crystal & space group & theory & remark & ratio of bulk modulus to shear modulus & longitudinal elastic wave velocity (v$_l$) [km s⁻¹] & shear sound velocity [km s⁻¹] & mean sound velocity v$_m$ [km s⁻¹] & θ$_{Debye}$ [K] & κ$_{ph}$,min [W/m·K] \\
\hline
strontium orthoarsenate & R$\bar{3}$m & DFT-r2SCAN & - & 2.08 & 5.52 & 2.99 & 3.33 & 413 & 1.1 \\
TiRhIrPt & Pmmm & DFT-r2SCAN & metallic, and in good metals electrons carry most of the heat & 1.65 & 5.71 & 3.31 & 3.67 & 450 & 1.2 \\
Sc4CoCu2Zn & R-3m & DFT-r2SCAN & metallic, and in good metals electrons carry most of the heat & 1.85 & 5.42 & 3.04 & 3.38 & 391 & 0.97 \\
SrPt$_2$InSb & P2$_1$/m & DFT-r2SCAN & metallic, and in good metals electrons carry most of the heat & 4.37 & 3.49 & 1.46 & 1.65 & 173 & 0.44 \\
Ti$_3$Zn$_2$O & P4$_1$32 & DFT-r2SCAN & metallic, and in good metals electrons carry most of the heat & 1.47 & 6.84 & 4.09 & 4.52 & 570 & 1.5 \\
(O$_2$)BiF$_6$ & P$\bar{1}$ & r2SCAN+rVV10 & - & 1.95 & 2.61 & 1.44 & 1.61 & 201 & 0.54 \\
BaMgRhGa$_2$ & P4/mmm & DFT-r2SCAN & metallic, and in good metals electrons carry most of the heat & 1.71 & 4.52 & 2.59 & 2.88 & 299 & 0.66 \\
Rb2CuTaS4 & Fddd & r2SCAN+rVV10 & - & 2.13 & 3.04 & 1.63 & 1.82 & 180 & 0.38 \\
perovskite-type YRh3B & Pm-3m & DFT-r2SCAN & metallic, and in good metals electrons carry most of the heat & 2.08 & 5.85 & 3.17 & 3.53 & 431 & 1.1 \\
Y$_2$Sc$_3$Sn$_4$ & P2$_1$/c & DFT-r2SCAN & metallic, and in good metals electrons carry most of the heat & 1.62 & 4.79 & 2.78 & 3.09 & 314 & 0.67 \\
Sc$_2$PtGa$_3$ & P3m1 & DFT-r2SCAN & metallic, and in good metals electrons carry most of the heat & 2.21 & 4.55 & 2.41 & 2.70 & 307 & 0.76 \\
Li$_3$LaBi$_2$ & P$\bar{3}$m1 & DFT-r2SCAN & - & 1.36 & 3.45 & 2.10 & 2.32 & 238 & 0.50 \\